Ni2LaBaAs2 (P-3m1, trigonal)
functional: DFT-PBEsol
volume: 21.5 Å³ per atom

Ca2K2Si2O7 (P-31m, trigonal)
functional: r2SCAN + spin-orbit coupling
valence spin splitting: 0.00 meV
valence spin splitting coefficient α: 0.00 eV Å
conduction spin splitting: 0.00 meV
conduction spin splitting coefficient α: 0.00 eV Å

lead polonide (PbPo) (Fm-3m, cubic), (100) facet, atoms: as cut
functional: r2SCAN+rVV10
surface semilocal ionisation energy: 4.45 eV
surface semilocal electron affinity: 4.01 eV

CuNi2Rh3 (P3m1, trigonal)
functional: DFT-r2SCAN
magnetic moment: 0.57 μB per atom

C7H20ClO2PSi2 (P-1)
functional: r2SCAN+rVV10
distance to the next valence band: 0.00 eV

KTaO3/PbHf0.5Ge0.5O3 heterojunction, coherently strained to (001)-oriented PrScO3
functional: a dielectric-dependent hybrid + spin-orbit coupling
remark: this method failed a lab check: barrier for electrons
electron barrier from the first layer into the second: 0.328 eV

Tb3Si2S8I (C2/c), at 300 K
functional: DFT-r2SCAN
frequency below which heat is carried in 100 nm grains (50%): 38 cm-1
frequency below which heat is carried in 100 nm grains (90%): 199 cm-1

YAgSi2 (Cmcm)
functional: DFT-r2SCAN
bulk modulus: 101 GPa

Ga4NiDy (Cmcm, orthorhombic)
functional: DFT-r2SCAN
field gradient Vzz (Ni): -1.72 ×10²¹ V/m²
field gradient's asymmetry (Ni): 0.30
quadrupole coupling size (Ni): 6.75 MHz
highest NQR line (Ni): 3.42 MHz

RuGaF6 (R-3, rhombohedral), 300 K
functional: DFT-r2SCAN
cubic forces at classical thermal displacements percent of harmonic: 18
four phonon percent of heat carrying phonons scattering: 7
tunnelling percent of conductivity: 3

Hf3Ag2 (I4/mmm)
functional: DFT-r2SCAN
states at the Fermi level per eV per atom of its element (Hf 5d): 1.09
states at the Fermi level per eV per atom of its element (Ag 4d): 0.039

Sc2IrGa (Fm-3m)
functional: DFT-r2SCAN
plasma frequency: 4.50 eV
rms Fermi velocity: 5.64 ×10⁵ m/s
resistivity times mean free path: 14.3 ×10⁻¹⁶ Ω m²

R-3 MgTiO3(10-14) on Ia-3 Dy2O3(110)
functional: r2SCAN+rVV10 with HSE06 band edges
remark: 4f levels left out
valence offset (film less substrate): -1.09 eV
conduction offset (film less substrate): -1.32 eV

Ca6Si2NF (Fm-3m, cubic), positive charge carriers (holes)
functional: HSE06 + spin-orbit coupling
Seebeck coefficient at 300 K (doping 1e+18 per cm³): 427 μV/K
Seebeck coefficient at 300 K (doping 1e+19 per cm³): 237 μV/K
Seebeck coefficient at 300 K (doping 1e+20 per cm³): 87 μV/K
Seebeck coefficient at 300 K (doping 1e+21 per cm³): 24 μV/K

Sr2EuBiO6 (R-3)
functional: DFT-r2SCAN
sizes of spin moments (with spin-orbit coupling, Eu): 5.89 μB
net spin moment (with spin-orbit coupling): 5.98 μB per formula unit

ZnMg3O4 (Pm-3m, cubic), interstitial O (O(i))
functional: r2SCAN with HSE06 band edges
remark: further charges may be stable
emission width at 300 K (hole capture at charge -2): 0.80 eV